First-principles data

Crystal  Space group  Theory  Imaginary part of the film's refractive index at 193 nm  Thin-film refractive index (n) at λ = 193 nm
Hf2GeN4  Fd-3m, cubic  r2SCAN, with independent particles  0.97  2.22
HoAgGa  C2/m, monoclinic  r2SCAN, with independent particles  1.99  1.28